Compound & Symmetry & Case & Theory & Highest power factor normalised by the relaxation time at 300 K [×10¹⁰ W/(m K² s)] & Highest power factor normalised by the relaxation time at 600 K [×10¹⁰ W/(m K² s)] & Highest power factor normalised by the relaxation time at 900 K [×10¹⁰ W/(m K² s)] \\
\hline
Pd3P2Se6S2 & P-3m1 & holes & HSE06 with spin–orbit coupling & 20 & 29 & 32 \\
boron nitride (BN) & No. 187 & holes & HSE06 with spin–orbit coupling & 27 & 59 & 91 \\